Simulation summary

According to the study of doping limits (r2SCAN, against HSE06's band edges), Ga4TiO8 (space group C2/m) has an n-type doping limit (E_CBM − EF) of 0.25 eV and a p-type Fermi-level pinning energy above the valence-band maximum of 2.15 eV.
At the the study of doping limits (r2SCAN, against HSE06's band edges) level, Sr2P2S6 (space group P21/c) shows an n-type doping limit (E_CBM − EF) of 1.248 eV.
At the the study of doping limits (r2SCAN, against HSE06's band edges) level, stannite-type CuZn2InS4 shows an n-type doping limit (E_CBM − EF) of 0.436 eV and a p-type Fermi-level pinning energy above the valence-band maximum of 0.43 eV.